At the r2SCAN shifted to the HSE06 gap level, NpKRbF$_{6}$ [P$\bar{3}$1c] shows a direct-transition absorption onset at α = 1 × 10⁴ cm⁻¹ of 7.82 eV, a computed absorption onset relative to the band gap of 3.62 eV, a direct-transition absorption onset at α = 10 × 10⁴ cm⁻¹ of 8.08 eV, an α at 589 nm (direct transitions only) of 0.00 per μm and a theoretical maximum power conversion efficiency of a 0.5 μm thick solar cell from direct absorption of 0.0 %.
According to r2SCAN shifted to the HSE06 gap, SrY2PdO6 [P21/c] has a direct-transition absorption onset at α = 1 × 10⁴ cm⁻¹ of 3.57 eV, a computed absorption onset relative to the band gap of 0.16 eV, a direct-transition absorption onset at α = 10 × 10⁴ cm⁻¹ of 3.76 eV, an α at 589 nm (direct transitions only) of 0.00 per μm and a theoretical maximum power conversion efficiency of a 0.5 μm thick solar cell from direct absorption of 0.9 %.
At the r2SCAN shifted to the HSE06 gap level, ScMgAgF$_{6}$ [P$\bar{3}$1c] shows a direct-transition absorption onset at α = 1 × 10⁴ cm⁻¹ of 6.01 eV, a computed absorption onset relative to the band gap of 0.78 eV, a direct-transition absorption onset at α = 10 × 10⁴ cm⁻¹ of 6.44 eV, an α at 589 nm (direct transitions only) of 0.00 per μm and a theoretical maximum power conversion efficiency of a 0.5 μm thick solar cell from direct absorption of 0.0 %.
At the r2SCAN shifted to the HSE06 gap level, PrK$_{3}$Sb$_{2}$O$_{6}$ [P$\bar{3}$m1] (remark: 4f levels left out) shows a direct-transition absorption onset at α = 1 × 10⁴ cm⁻¹ of 4.37 eV, a computed absorption onset relative to the band gap of 0.42 eV, a direct-transition absorption onset at α = 10 × 10⁴ cm⁻¹ of 4.47 eV, an α at 589 nm (direct transitions only) of 0.00 per μm and a theoretical maximum power conversion efficiency of a 0.5 μm thick solar cell from direct absorption of 0.0 %.
According to r2SCAN+rVV10 shifted to the HSE06 gap, TcLi$_{2}$Br$_{6}$ [R$\bar{3}$] has a direct-transition absorption onset at α = 1 × 10⁴ cm⁻¹ of 2.80 eV, a computed absorption onset relative to the band gap of 0.07 eV, a direct-transition absorption onset at α = 10 × 10⁴ cm⁻¹ of 2.96 eV, an α at 589 nm (direct transitions only) of 0.00 per μm and a theoretical maximum power conversion efficiency of a 0.5 μm thick solar cell from direct absorption of 7.0 %.
According to r2SCAN shifted to the HSE06 gap, PtFr$_{2}$F$_{6}$ [P$\bar{3}$m1] has a direct-transition absorption onset at α = 1 × 10⁴ cm⁻¹ of 5.07 eV, a computed absorption onset relative to the band gap of 0.13 eV, a direct-transition absorption onset at α = 10 × 10⁴ cm⁻¹ of 7.21 eV, an α at 589 nm (direct transitions only) of 0.00 per μm and a theoretical maximum power conversion efficiency of a 0.5 μm thick solar cell from direct absorption of 0.0 %.
At the r2SCAN+U shifted to the HSE06 gap level, SrFeCmO$_{4}$ [I4mm] shows a direct-transition absorption onset at α = 1 × 10⁴ cm⁻¹ of 3.79 eV, a computed absorption onset relative to the band gap of 0.15 eV, a direct-transition absorption onset at α = 10 × 10⁴ cm⁻¹ of 4.19 eV, an α at 589 nm (direct transitions only) of 0.00 per μm and a theoretical maximum power conversion efficiency of a 0.5 μm thick solar cell from direct absorption of 0.4 %.
At the r2SCAN shifted to the HSE06 gap level, VCdAgO$_{4}$ [Pnma] shows a direct-transition absorption onset at α = 1 × 10⁴ cm⁻¹ of 3.92 eV, a computed absorption onset relative to the band gap of 0.39 eV, a direct-transition absorption onset at α = 10 × 10⁴ cm⁻¹ of 4.04 eV, an α at 589 nm (direct transitions only) of 0.00 per μm and a theoretical maximum power conversion efficiency of a 0.5 μm thick solar cell from direct absorption of 0.1 %.
At the r2SCAN shifted to the HSE06 gap level, Rb2Mg(CO3)2 [R-3m] shows a direct-transition absorption onset at α = 1 × 10⁴ cm⁻¹ of 7.53 eV, a computed absorption onset relative to the band gap of 1.22 eV, a direct-transition absorption onset at α = 10 × 10⁴ cm⁻¹ of 8.18 eV, an α at 589 nm (direct transitions only) of 0.00 per μm and a theoretical maximum power conversion efficiency of a 0.5 μm thick solar cell from direct absorption of 0.0 %.
According to r2SCAN shifted to the HSE06 gap+SOC, Ta$_{7}$BiO$_{19}$ [P$\bar{6}$c2] has a direct-transition absorption onset at α = 1 × 10⁴ cm⁻¹ of 4.18 eV, a computed absorption onset relative to the band gap of 0.05 eV, a direct-transition absorption onset at α = 10 × 10⁴ cm⁻¹ of 4.29 eV, an α at 589 nm (direct transitions only) of 0.00 per μm and a theoretical maximum power conversion efficiency of a 0.5 μm thick solar cell from direct absorption of 0.0 %.
According to r2SCAN shifted to the HSE06 gap, TiTaSbO6 [P-1] has a direct-transition absorption onset at α = 1 × 10⁴ cm⁻¹ of 3.76 eV, a computed absorption onset relative to the band gap of 0.08 eV, a direct-transition absorption onset at α = 10 × 10⁴ cm⁻¹ of 4.07 eV, an α at 589 nm (direct transitions only) of 0.00 per μm and a theoretical maximum power conversion efficiency of a 0.5 μm thick solar cell from direct absorption of 0.3 %.
According to r2SCAN shifted to the HSE06 gap, Rb$_{3}$H$_{3}$P$_{2}$O$_{8}$ [C2/m] has a direct-transition absorption onset at α = 1 × 10⁴ cm⁻¹ of 8.12 eV, a computed absorption onset relative to the band gap of 1.19 eV, a direct-transition absorption onset at α = 10 × 10⁴ cm⁻¹ of 8.85 eV, an α at 589 nm (direct transitions only) of 0.00 per μm and a theoretical maximum power conversion efficiency of a 0.5 μm thick solar cell from direct absorption of 0.0 %.
At the r2SCAN+U shifted to the HSE06 gap level, MnMgBaF$_{7}$ [P2$_{1}$/c] shows a direct-transition absorption onset at α = 1 × 10⁴ cm⁻¹ of 3.74 eV, a computed absorption onset relative to the band gap of 0.14 eV, a direct-transition absorption onset at α = 10 × 10⁴ cm⁻¹ of 6.74 eV, an α at 589 nm (direct transitions only) of 0.00 per μm and a theoretical maximum power conversion efficiency of a 0.5 μm thick solar cell from direct absorption of 0.4 %.
At the r2SCAN shifted to the HSE06 gap+SOC level, ThFr$_{2}$F$_{6}$ [Immm] shows a direct-transition absorption onset at α = 1 × 10⁴ cm⁻¹ of 8.21 eV, a computed absorption onset relative to the band gap of 0.48 eV, a direct-transition absorption onset at α = 10 × 10⁴ cm⁻¹ of 8.79 eV, an α at 589 nm (direct transitions only) of 0.00 per μm and a theoretical maximum power conversion efficiency of a 0.5 μm thick solar cell from direct absorption of 0.0 %.
According to r2SCAN+U shifted to the HSE06 gap, UTlNaF$_{6}$ [P$\bar{3}$1c] has a direct-transition absorption onset at α = 1 × 10⁴ cm⁻¹ of 5.54 eV, a computed absorption onset relative to the band gap of 2.00 eV, a direct-transition absorption onset at α = 10 × 10⁴ cm⁻¹ of 6.79 eV, an α at 589 nm (direct transitions only) of 0.00 per μm and a theoretical maximum power conversion efficiency of a 0.5 μm thick solar cell from direct absorption of 0.1 %.
According to r2SCAN+U shifted to the HSE06 gap, Sr2V3O9 [Cc] has a direct-transition absorption onset at α = 1 × 10⁴ cm⁻¹ of 4.03 eV, a computed absorption onset relative to the band gap of 0.92 eV, a direct-transition absorption onset at α = 10 × 10⁴ cm⁻¹ of 4.59 eV, an α at 589 nm (direct transitions only) of 0.00 per μm and a theoretical maximum power conversion efficiency of a 0.5 μm thick solar cell from direct absorption of 0.7 %.